{"compound": "BaAg2GeSe4", "space_group": "I222", "system": "N on Se's site, in the growth that favours it most", "method": "r2SCAN+rVV10 with HSE06 band edges", "formation energy with Fermi level at valence band top (charge 0) [eV]": 3.07, "formation energy with Fermi level at valence band top (charge -1) [eV]": 3.11}
{"compound": "Cl6MnNb", "space_group": "#15", "method": "r2SCAN+U+rVV10", "nearest neighbours (Nb–Cl) [Å]": 2.39, "nearest neighbours (Mn–Cl) [Å]": 2.48}
{"compound": "MnCmGeO5", "space_group": "#2", "method": "r2SCAN+U", "formation energy [eV per atom]": -2.55}
{"compound": "As3Cr2", "space_group": "#12", "method": "r2SCAN", "shear modulus [GPa]": 60.8, "Young's modulus [GPa]": 147, "Poisson ratio": 0.21, "density [g/cm³]": 6.33, "hydrostatic bulk modulus [GPa]": 84.6, "universal anisotropy index": 0.90}
{"compound": "CaMgZn11", "space_group": "#12", "method": "r2SCAN", "states at the Fermi level [per eV per atom]": 0.27}
{"compound": "CoFePt2", "space_group": "#123", "method": "r2SCAN", "density [g/cm³]": 15.38, "energy above competing phases [meV/atom]": 54, "cohesive energy [eV/atom]": 5.43, "states at Fermi level [per eV per atom]": 0.65}
{"compound": "ordered Cu2Si0.5Ge0.5Te3", "space_group": "#8", "system": "ε_biax = -0.8% in the (100) plane", "method": "r2SCAN", "volume [Å³ per atom]": 26.1}
{"compound": "Br2CsF", "space_group": "#123", "method": "r2SCAN+rVV10", "field gradient Vzz (Cs) [×10²¹ V/m²]": 9.04, "field gradient's asymmetry (Cs)": 0.00, "quadrupole coupling size (Cs) [MHz]": 0.750, "highest NQR line (Cs) [MHz]": 0.161, "field gradient Vzz (Br) [×10²¹ V/m²]": 97.7, "field gradient's asymmetry (Br)": 0.00}